* Sc2V2O7 in C2/m: HSE06 volume of the unit cell 278.1 Å³, number of atoms in the cell 22
* BeNa2GeS4 in I-4, tetragonal: PET-OMat-S (machine-learned potential) volume of the unit cell 341.0 Å³, number of atoms in the cell 16
* SbGaF6 in R-3, rhombohedral: SevenNet-l3i5 (machine-learned potential) volume of the unit cell (hexagonal axes) 375.9 Å³, number of formula units Z 3
* In2Se5 in C2/m, monoclinic: HSE06+D3 volume of the unit cell (Z = 2) 357.0 Å³
* Y3SbSe2 in Immm, orthorhombic: LDA volume of the unit cell 292.8 Å³, number of atoms in the cell 12
* CaMg4Y in F-43m, cubic: r²SCAN volume of the unit cell (24 atoms) 646.8 Å³
* Co4Al3Ge in Im-3m: r²SCAN volume of the unit cell 183.5 Å³, number of formula units Z 2, volume per atom 11.47 Å³
* Na2Be2AsP in Imma: r2SCAN+D3(BJ)-ATM volume of the unit cell 387.5 Å³, number of atoms in the cell 24
* ScCuSSe in C2/m: r²SCAN volume of the unit cell (Z = 4) 313.5 Å³
* CuGaC4N4 in P-43m, cubic: r²SCAN volume of the unit cell (Z = 1) 196.2 Å³, volume per atom 19.62 Å³
* rock-salt lanthanum monoarsenide in Fm-3m, cubic: PBE volume of the unit cell 237.7 Å³, number of formula units Z 4
* Hf2Zr2As in P-3m1, trigonal: rMS-RPBEl volume of the unit cell 110.4 Å³, number of formula units Z 1
* TiVC2 in P63/mmc, hexagonal: PBEsol volume of the unit cell 74.17 Å³, number of formula units Z 2
* MoCrAs4 in Cm, monoclinic: HSEsol volume of the unit cell (12 atoms) 183.4 Å³
* W3CrSi8 in P4/mmm: r²SCAN volume of the unit cell (12 atoms) 156.5 Å³
* calcium digermanide (CaGe2) in I4/mmm, tetragonal: SevenNet-l3i5 (machine-learned potential) volume of the unit cell (6 atoms) 144.3 Å³, volume per atom 24.05 Å³
* niobium disulphide (NbS2) in P-6m2, hexagonal: r2SCAN+D3(BJ) volume of the unit cell (3 atoms) 62.60 Å³
* Cs2MgGe3Se8 in P212121, orthorhombic: LAK volume of the unit cell (56 atoms) 1855 Å³, volume per atom 33.12 Å³
* Tl2PdSnSe4 in I4/mcm, tetragonal: r²SCAN volume of the unit cell 895.4 Å³, number of formula units Z 4
* MnCoNi6 in R-3m: PBEsol volume of the unit cell (hexagonal axes) 257.1 Å³, number of formula units Z 3
* Zr2Rh2Zn in Immm, orthorhombic: r²SCAN volume of the unit cell (10 atoms) 175.9 Å³
* InGaTe3 in P63/mmc: PET-MAD-S 1.6 (machine-learned potential) volume of the unit cell (10 atoms) 324.2 Å³
* Ta5N6 in P63/mcm, hexagonal: PBEsol volume of the unit cell (22 atoms) 239.1 Å³, volume per atom 10.87 Å³
* MoP in P-6m2: PBEsol+SOC volume of the unit cell 28.26 Å³, number of atoms in the cell 2